Crystal	Space group	Functional	Remark	Result
BaSi$_{6}$N$_{8}$	Imm2, No. 44	r²SCAN	signs depend on the cell's orientation	ionic Pockels coefficient r33 -0.18 pm/V; ionic Pockels coefficient r23 -0.18 pm/V; ionic Pockels coefficient r42 -0.08 pm/V; ionic Pockels coefficient r51 0.30 pm/V; ionic Pockels coefficient r13 0.03 pm/V
CdZnTe$_{2}$	P$\bar{4}$m2, No. 115	r2SCAN and r2SCAN+rVV10	signs depend on the cell's orientation	ionic Pockels coefficient r51 0.58 pm/V; ionic Pockels coefficient r13 0.28 pm/V
Ag2S3	Fdd2	r2SCAN and r2SCAN+rVV10	signs depend on the cell's orientation	ionic Pockels coefficient r13 3.74 pm/V; ionic Pockels coefficient r51 1.25 pm/V; ionic Pockels coefficient r33 4.05 pm/V; ionic Pockels coefficient r23 0.74 pm/V; ionic Pockels coefficient r42 0.16 pm/V
Si$_{2}$Te$_{3}$S	Cm, No. 8	r2SCAN and r2SCAN+rVV10	signs depend on the cell's orientation	ionic Pockels coefficient r11 0.12 pm/V; ionic Pockels coefficient r33 -0.31 pm/V; ionic Pockels coefficient r31 0.01 pm/V; ionic Pockels coefficient r42 -0.13 pm/V; ionic Pockels coefficient r23 -0.18 pm/V; ionic Pockels coefficient r13 -0.37 pm/V
MgTiSiO$_{5}$	Cc, No. 9	r²SCAN	signs depend on the cell's orientation	ionic Pockels coefficient r33 -79.9 pm/V; ionic Pockels coefficient r53 37.5 pm/V; ionic Pockels coefficient r31 32.3 pm/V; ionic Pockels coefficient r13 -27.1 pm/V; ionic Pockels coefficient r51 -17.0 pm/V; ionic Pockels coefficient r11 11.5 pm/V
YMgCuP$_{2}$	P3m1, No. 156	r²SCAN	signs depend on the cell's orientation	ionic Pockels coefficient r13 -3.18 pm/V; ionic Pockels coefficient r51 -1.28 pm/V; ionic Pockels coefficient r33 -1.16 pm/V; ionic Pockels coefficient r22 0.21 pm/V
BaLa$_{2}$S$_{4}$	I$\bar{4}$2d, No. 122	r2SCAN and r2SCAN+rVV10	signs depend on the cell's orientation	ionic Pockels coefficient r41 -0.66 pm/V; ionic Pockels coefficient r63 0.44 pm/V
KLiN2H4S2O6	P21	r²SCAN	signs depend on the cell's orientation	ionic Pockels coefficient r22 -0.87 pm/V; ionic Pockels coefficient r12 0.49 pm/V; ionic Pockels coefficient r52 0.34 pm/V; ionic Pockels coefficient r43 -0.33 pm/V; ionic Pockels coefficient r63 0.24 pm/V; ionic Pockels coefficient r61 0.25 pm/V
La3AuGeS7	P63	r²SCAN	signs depend on the cell's orientation	ionic Pockels coefficient r33 -0.82 pm/V; ionic Pockels coefficient r51 -0.08 pm/V; ionic Pockels coefficient r13 0.14 pm/V; ionic Pockels coefficient r41 0.23 pm/V
tungsten trioxide (WO$_{3}$)	P2$_{1}$2$_{1}$2$_{1}$, No. 19	r²SCAN	signs depend on the cell's orientation	ionic Pockels coefficient r63 0.42 pm/V; ionic Pockels coefficient r41 -0.25 pm/V; ionic Pockels coefficient r52 0.00 pm/V
TeSe$_{3}$O	P1, No. 1	r2SCAN and r2SCAN+rVV10	signs depend on the cell's orientation	ionic Pockels coefficient r11 7.71 pm/V; ionic Pockels coefficient r32 9.17 pm/V; ionic Pockels coefficient r42 10.6 pm/V; ionic Pockels coefficient r22 4.99 pm/V; ionic Pockels coefficient r43 2.45 pm/V; ionic Pockels coefficient r62 2.24 pm/V